First-principles data

Ag-Ga-Al compound AgGa₂Al in R3m, rhombohedral
functional: r²SCAN
remark: elastically unstable
elastic tensor component C11: 81.2 GPa
elastic tensor component C12: 67.1 GPa
elastic tensor component C13: 78.5 GPa
elastic tensor component C33: 105 GPa
elastic tensor component C44: 12.3 GPa
elastic tensor component C14: -12.9 GPa

C2H4N4S in P21/c
functional: r2SCAN+rVV10
elastic tensor component C46: -1.4 GPa

K2Au2SnS4 in P-1
functional: r2SCAN+rVV10
elastic tensor component C11: 38.4 GPa
elastic tensor component C12: 15.1 GPa
elastic tensor component C13: 10.8 GPa
elastic tensor component C22: 35.2 GPa
elastic tensor component C23: 19.1 GPa
elastic tensor component C33: 43.9 GPa

Zn3GaRhO6 in R3m
functional: r²SCAN
elastic tensor component C11: 278 GPa
elastic tensor component C12: 160 GPa
elastic tensor component C13: 125 GPa
elastic tensor component C33: 281 GPa
elastic tensor component C44: 43.4 GPa
elastic tensor component C14: -2.5 GPa

SnSbTe₃ in P2₁/m, monoclinic
functional: r2SCAN+rVV10
elastic tensor component C44: 10.8 GPa
elastic tensor component C55: 8.7 GPa
elastic tensor component C66: 11.7 GPa
elastic tensor component C15: -1.0 GPa
elastic tensor component C25: 2.5 GPa
elastic tensor component C35: 0.7 GPa

Fe4Ni in Fmmm
functional: r²SCAN
elastic tensor component C11: 189 GPa
elastic tensor component C12: 166 GPa
elastic tensor component C13: 175 GPa
elastic tensor component C22: 262 GPa
elastic tensor component C23: 105 GPa
elastic tensor component C33: 299 GPa

C₄H₁₂N₂O₈P₂Zn₂ in P1̄, triclinic
functional: r2SCAN+rVV10
elastic tensor component C24: 2.4 GPa
elastic tensor component C25: 5.1 GPa
elastic tensor component C26: 12.7 GPa
elastic tensor component C34: -9.1 GPa
elastic tensor component C35: 3.6 GPa
elastic tensor component C36: 6.8 GPa

ScGa₂AlS₆ (scandium gallium aluminum sulfide) in C2/c, monoclinic
functional: r²SCAN
elastic tensor component C11: 131 GPa
elastic tensor component C12: 44.7 GPa
elastic tensor component C13: 51.5 GPa
elastic tensor component C22: 130 GPa
elastic tensor component C23: 57.3 GPa
elastic tensor component C33: 145 GPa

LaIrPdGa2 in P4/nmm
functional: r²SCAN
remark: elastically unstable
elastic tensor component C11: 141 GPa
elastic tensor component C12: 112 GPa
elastic tensor component C13: 120 GPa
elastic tensor component C33: 151 GPa
elastic tensor component C44: 26.7 GPa
elastic tensor component C66: -3.4 GPa

YScNi₂Sb₂ (yttrium scandium nickel antimonide) in Pm, monoclinic
functional: r²SCAN
elastic tensor component C11: 190 GPa
elastic tensor component C12: 69.8 GPa
elastic tensor component C13: 51.5 GPa
elastic tensor component C22: 192 GPa
elastic tensor component C23: 51.8 GPa
elastic tensor component C33: 209 GPa

Ag3TaTe4 in P-43m
functional: r2SCAN+rVV10 and r2SCAN
elastic tensor component C11: 42.4 GPa
elastic tensor component C12: 12.6 GPa
elastic tensor component C44: 8.2 GPa

ScZrMo₂C₃ (scandium zirconium molybdenum carbide) in Cm, monoclinic
functional: r²SCAN
elastic tensor component C46: 4.2 GPa

Sc-Au-In compound Sc₂Au₆In in C2/m, monoclinic
functional: r²SCAN
elastic tensor component C11: 208 GPa
elastic tensor component C12: 76.2 GPa
elastic tensor component C13: 107 GPa
elastic tensor component C22: 180 GPa
elastic tensor component C23: 80.8 GPa
elastic tensor component C33: 198 GPa

ZrF₄·3H₂O in P2₁/c, monoclinic
functional: r2SCAN+rVV10
elastic tensor component C11: 99.9 GPa
elastic tensor component C12: 20.2 GPa
elastic tensor component C13: 22.1 GPa
elastic tensor component C22: 47.4 GPa
elastic tensor component C23: 29.8 GPa
elastic tensor component C33: 58.2 GPa

Ti4NbN5 in C2/m
functional: r²SCAN
elastic tensor component C46: -34.6 GPa

orthorhombic bismuth niobate
functional: r²SCAN
elastic tensor component C44: 40.5 GPa
elastic tensor component C55: 18.7 GPa
elastic tensor component C66: 26.5 GPa